First-principles data

compound, space group, functional, energy above hull [meV/atom], cohesive energy [eV/atom], states at Fermi level [per eV per atom], unenhanced Sommerfeld coefficient [mJ/(mol K²)], density [g/cm³]
rhombohedral Ba2Pd6InAs, #166, DFT (r2SCAN), 50, 4.06, 0.17, 3.9, 7.90